First-principles data

According to r²SCAN+rVV10, δ′-LiAl3 (space group Pm-3m, cubic) has an energy required to separate the solid into free neutral atoms of 3.29 eV/atom.
According to DFT-r2SCAN, anti-La2O3-type Mg3Sb2 has an energy required to separate the solid into free neutral atoms of 2.54 eV/atom.